Ta$_7$C$_3$ [C2/m] / DFT-r2SCAN / cell volume V 286.4 Å³ / number of atoms in the cell 20
Y$_3$Au$_2$Ag [P4/mmm] / WC / cell volume V 135.7 Å³ / number of atoms in the cell 6
CdHg5Se6 [C2] / DFT-PBE / cell volume V 686.0 Å³ / number of formula units Z 2
IrRu$_3$ [Pmmm] / DFT-PBEsol / cell volume V 54.10 Å³ / number of atoms in the cell 4 / volume per atom 13.53 Å³